DFT results

formula; functional; remark; result
amorphous ZrO2 on GaAs; r²SCAN with hybrid band edges; "a learned potential made the glass; this method failed its lab check"; "electron barrier height 1.472 eV; hole barrier height 2.744 eV"
δ-Ni2Si (100) on cubic C (110); r²SCAN+rVV10 with HSE06 band edges; this method failed a lab check: a barrier's change between two metals on one substrate; "φBn 4.28 eV; φBp 1.02 eV"